{"compound": "K2AlI6O18", "space_group": "No. 148", "method": "DFT (r2SCAN)", "unit cell volume (hexagonal axes) [Å³]": 1217, "number of atoms in the cell": 81}
{"compound": "Hg4SnSeTe4", "space_group": "No. 44", "method": "DFT (r2SCAN)", "cell volume (20 atoms) [Å³]": 721.8}
{"compound": "PtPd8", "space_group": "No. 139", "method": "DFT (r2SCAN)", "unit-cell volume [Å³]": 269.8, "number of formula units Z": 2}
{"compound": "HfZrAsP", "space_group": "R3m", "method": "LAK", "unit-cell volume (hexagonal axes, 12 atoms) [Å³]": 234.9, "volume per atom [Å³]": 19.57}
{"compound": "In2GaP3", "space_group": "I-4m2", "method": "PET-MAD-S 1.6 (machine-learned potential)", "conventional cell volume (12 atoms) [Å³]": 285.5, "volume per atom [Å³]": 23.80}
{"compound": "MoSiO2", "space_group": "No. 156", "method": "r2SCAN+rVV10", "conventional cell volume [Å³]": 45.82, "number of atoms in the cell": 4}
{"compound": "Ca2HgO2(O2)", "space_group": "R-3m", "method": "DFT (r2SCAN)", "unit cell volume (hexagonal axes) [Å³]": 332.6, "number of formula units Z": 3}
{"compound": "gallium germanium telluride", "space_group": "No. 12", "method": "rVV10", "unit-cell volume [Å³]": 349.9, "number of atoms in the cell": 12}
{"compound": "Pb3C2Ge", "space_group": "P3m1", "method": "PET-OMAD-S (machine-learned potential)", "cell volume (12 atoms) [Å³]": 264.3, "volume per atom [Å³]": 22.03}
{"compound": "LaSc2In3N6", "space_group": "P3m1", "method": "DFT (PBEsol)", "volume of the unit cell (12 atoms) [Å³]": 154.6}
{"compound": "Ga5N3As2", "space_group": "No. 160", "method": "vdW-DF-cx", "unit cell volume (hexagonal axes, Z = 3) [Å³]": 479.3}
{"compound": "W2NbAl5", "space_group": "I4/mmm", "method": "TM", "unit-cell volume (16 atoms) [Å³]": 246.1}
{"compound": "Pd2Mg2Ca", "space_group": "No. 139", "method": "PET-OMat-S (machine-learned potential)", "unit cell volume (10 atoms) [Å³]": 214.0}
{"compound": "Al2GaP2As", "space_group": "No. 156", "method": "CHGNet 0.3.0 (machine-learned potential)", "cell volume V [Å³]": 129.9, "number of atoms in the cell": 6}
{"compound": "Nb2AlScO8", "space_group": "No. 21", "method": "PET-OMat-S (machine-learned potential)", "unit cell volume [Å³]": 306.1, "number of formula units Z": 2}
{"compound": "AgBaO2Cl", "space_group": "No. 63", "method": "r2SCAN+rVV10", "volume of the conventional unit cell (Z = 4) [Å³]": 419.0}
{"compound": "ZrPtSSe3", "space_group": "Pm", "method": "HSE06+D3(BJ)", "cell volume [Å³]": 125.3, "number of atoms in the cell": 6}
{"compound": "CuLi2O3", "space_group": "No. 12", "method": "DFT (r2SCAN)", "unit cell volume [Å³]": 199.4, "number of formula units Z": 4}
{"compound": "americium dioxide", "space_group": "No. 225", "method": "hybrid DFT (HSE06)", "unit-cell volume (12 atoms) [Å³]": 155.2, "volume per atom [Å³]": 12.94}
{"compound": "zinc molybdate", "space_group": "No. 88", "method": "vdW-DF3-opt1", "unit cell volume [Å³]": 264.1, "number of atoms in the cell": 24, "volume per atom [Å³]": 11.01}
{"compound": "Li5TiN3", "space_group": "Imm2", "method": "r2SCAN+D4", "unit cell volume (Z = 2) [Å³]": 167.6, "volume per atom [Å³]": 9.310}
{"compound": "NbTa2Hf3N6", "space_group": "No. 156", "method": "DFT (PBEsol)", "unit cell volume (Z = 1) [Å³]": 130.3}
{"compound": "ordered Hf0.25Ti0.75N", "space_group": "No. 47", "method": "PET-OMat-S (machine-learned potential)", "unit cell volume [Å³]": 81.79, "number of atoms in the cell": 8}
{"compound": "TaAl2Si", "space_group": "I4/mmm", "method": "DFT (r2SCAN)", "conventional cell volume [Å³]": 120.5, "number of atoms in the cell": 8}
{"compound": "GaMn2TiC2", "space_group": "No. 194", "method": "DFT (PBEsol)", "conventional cell volume (Z = 2) [Å³]": 126.4}
{"compound": "zinc-blende ZnO", "method": "DFT (PBEsol)", "unit-cell volume (8 atoms) [Å³]": 94.26, "volume per atom [Å³]": 11.78}
{"compound": "Ir3CuGa6", "space_group": "P3m1", "method": "DFT (r2SCAN)", "cell volume (Z = 1) [Å³]": 156.3}
{"compound": "Tl6Au4Rb", "space_group": "No. 187", "method": "DFT (PBEsol)", "conventional cell volume (Z = 1) [Å³]": 280.1}
{"compound": "AlW2", "space_group": "No. 164", "method": "EAM (force field)", "unit cell volume (Z = 1) [Å³]": 51.17}
{"compound": "Co2AgCu", "space_group": "R-3m", "method": "DFT (r2SCAN)", "unit-cell volume (hexagonal axes, Z = 3) [Å³]": 154.5, "volume per atom [Å³]": 12.87}
{"compound": "SiSb", "space_group": "C2/m", "method": "r2SCAN+D4", "unit cell volume (Z = 12) [Å³]": 678.7}
{"compound": "aluminum oxide", "space_group": "No. 58", "method": "MACE-MPA-0 (machine-learned potential)", "unit-cell volume (Z = 2) [Å³]": 139.0, "volume per atom [Å³]": 13.90}